r²SCAN+rVV10 run on MnIrSi (Pnma) (remark: other calculations of this phase find no net moment) finished: magnetic moment = 3.69 μB/formula unit
r2SCAN meta-GGA run on Mn2ScNbO6 (R3) finished: magnetic moment = 0.00 μB/formula unit
r²SCAN+rVV10 run on Cu2K2GeS4 (#21) finished: magnetic moment = 0.00 μB/formula unit
PBE+U run on Mn2La2SiO7 (#18) finished: magnetic moment = 0.00 μB/formula unit